First-principles data

HSE06 gives Co$_2$N [Pnnm] a minimum electron effective mass m*$_e$,min over all directions of 0.45 m_0, a m$_e$* (heaviest direction) of 2.3 m_0, a m$_e$* (DOS) of 2.6 m_0, a CB effective density of states at room temperature of 1e+20 cm^-3, an effective mass of holes of 0.62 m_0 and a smallest principal hole effective mass of 0.47 m_0.